Formula & Method & Result \\
\hline
orthorhombic BaTiO$_{3}$(100)/Ca$_{4}$Sb$_{2}$O(001) interface & r2SCAN+rVV10 with HSE06 band edges & valence band offset ΔE$_{v}$ (positive if lower in Ca$_{4}$Sb$_{2}$O) -4.05 eV; conduction band offset ΔE$_{c}$ (positive if lower in Ca$_{4}$Sb$_{2}$O) -1.90 eV \\
R-3m Sr2NBr(10-11) on P42/mnm MgF2(100) & r2SCAN+rVV10 with HSE06 band edges & valence band offset ΔE$_{v}$ (positive if lower in MgF$_{2}$) 7.42 eV; conduction band offset ΔE$_{c}$ (positive if lower in MgF$_{2}$) 0.67 eV \\
LaAsTe(101)/La$_{2}$Hf$_{2}$O$_{7}$(110) interface & r2SCAN+rVV10 with HSE06 band edges & valence band offset ΔE$_{v}$ (positive if lower in La$_{2}$Hf$_{2}$O$_{7}$) 3.72 eV; conduction band offset ΔE$_{c}$ (positive if lower in La$_{2}$Hf$_{2}$O$_{7}$) -1.73 eV \\
FeP$_{2}$(010)/PbSe(110) interface, lattice match 2 & r2SCAN+rVV10 with HSE06 band edges & valence band offset ΔE$_{v}$ (positive if lower in PbSe) -0.517 eV; conduction band offset ΔE$_{c}$ (positive if lower in PbSe) 0.787 eV \\
InP(110)/Mg$_{3}$P$_{2}$(110) interface & r2SCAN+rVV10 with HSE06 band edges & valence band offset ΔE$_{v}$ (positive if lower in Mg$_{3}$P$_{2}$) 0.546 eV; conduction band offset ΔE$_{c}$ (positive if lower in Mg$_{3}$P$_{2}$) -0.303 eV \\
AlAs(110)/AlInP$_{2}$(112) [zincblende (110)] interface & r2SCAN+rVV10 with HSE06 band edges & valence band offset ΔE$_{v}$ (positive if lower in AlInP$_{2}$) 0.143 eV; conduction band offset ΔE$_{c}$ (positive if lower in AlInP$_{2}$) -0.0642 eV \\
La$_{2}$O$_{2}$Te(103)/RbCaF$_{3}$(110) interface & r2SCAN+rVV10 with HSE06 band edges & valence band offset ΔE$_{v}$ (positive if lower in RbCaF$_{3}$) 5.40 eV; conduction band offset ΔE$_{c}$ (positive if lower in RbCaF$_{3}$) -0.698 eV \\
La$_{2}$Pd$_{2}$O$_{5}$(110)/Ta$_{2}$O$_{5}$(100) interface & r2SCAN+rVV10 with HSE06 band edges & valence band offset ΔE$_{v}$ (positive if lower in Ta$_{2}$O$_{5}$) 1.42 eV; conduction band offset ΔE$_{c}$ (positive if lower in Ta$_{2}$O$_{5}$) -0.41 eV \\
CuInS$_{2}$(110)/GaP(110) interface & r2SCAN+rVV10 with HSE06 band edges & valence band offset ΔE$_{v}$ (positive if lower in GaP) -0.0827 eV; conduction band offset ΔE$_{c}$ (positive if lower in GaP) -1.11 eV \\
B$_{6}$P(10-11)/InP(110) interface & r2SCAN+rVV10 with HSE06 band edges & valence band offset ΔE$_{v}$ (positive if lower in InP) -0.401 eV; conduction band offset ΔE$_{c}$ (positive if lower in InP) 1.42 eV \\
PtS(101)/SrO(100) interface & r2SCAN+rVV10 with HSE06 band edges & valence band offset ΔE$_{v}$ (positive if lower in SrO) 1.46 eV; conduction band offset ΔE$_{c}$ (positive if lower in SrO) -1.75 eV \\
WO$_{3}$(001)/SrMnO$_{3}$(100) interface & r2SCAN+rVV10 with HSE06 band edges & valence band offset ΔE$_{v}$ (positive if lower in SrMnO$_{3}$) -0.572 eV; conduction band offset ΔE$_{c}$ (positive if lower in SrMnO$_{3}$) -0.859 eV \\